Calculated properties

r2SCAN meta-GGA predicts that Ba2InGa2 (C2/c) has a barium electric field gradient (V_zz) of 10.2 ×10²¹ V/m², a (V_xx − V_yy)/V_zz at the Ba site of 0.61, an absolute value of eQV_zz/h at the barium nucleus of 58.2 MHz, a highest-frequency Ba NQR line of 30.9 MHz, an indium electric field gradient (V_zz) of 8.41 ×10²¹ V/m² and a (V_xx − V_yy)/V_zz at the In site of 0.38. WC gives tetragonal TaVIr₂ (I4̄m2, No. 119) a density of states within about 0.2 eV of the Fermi energy of 0.869 states/eV per atom and a mean Fermi velocity ⟨v_F⟩ of 3.443 10⁵ m/s. r2SCAN+rVV10 gives monoclinic La₂AtBr₅ (Pm, No. 6) a number of electrons in occupied 5d states per La atom of 1.7, a number of electrons in occupied 4f states per La atom of 0.2, a barycentre of the filled part of the La 4f band referenced to the valence band edge E_v of -1.49 eV, a number of electrons in occupied 6p states per At atom of 5.2, a barycentre of the filled part of the At 6p band referenced to the valence band edge E_v of -0.92 eV and a number of electrons in occupied 4p states per Br atom of 5.4. r2SCAN+rVV10 gives the (102) surface of MgHg2CdTe4 (I-42m) a surface energy per unit area of 0.34 J m-2.